Simulation summary

TiGe (P4/mmm) was studied in PET-OMat-S (machine-learned potential), where its volume of the unit cell equals 31.73 Å³ and its number of atoms in the cell equals 2.

Ba3SrNi4F16 (Cm) was studied in PBE+U, where its volume of the unit cell equals 713.8 Å³, its number of formula units Z equals 2 and its volume per atom equals 14.87 Å³.

Ba2AgCd4Al3 (P-4m2) was studied in BEEF-vdW, where its volume of the unit cell equals 272.3 Å³ and its number of formula units Z equals 1.

Within PBEsol, In5Cl3I2 (C2/m) (remark: doubtful: it relaxed to a cell whose proportions differ from the given one's by over 8%) is found to have a volume of the unit cell of 664.8 Å³ and a number of formula units Z of 2.

Ti2Co (I4/mcm) was studied in HSE06, where its volume of the unit cell equals 175.5 Å³ and its number of atoms in the cell equals 12.

ordered Sn0.25Si0.25Ge0.5 (R3m) was studied in SevenNet-0 (machine-learned potential), where its volume of the unit cell (hexagonal axes, 12 atoms) equals 306.3 Å³.

Within PBE, face-centered cubic iridium is found to have a volume of the unit cell (4 atoms) of 58.00 Å³ and a volume per atom of 14.50 Å³.

Within PBEsol, W2O3S3 (Cmmm) is found to have a volume of the unit cell (Z = 2) of 299.6 Å³.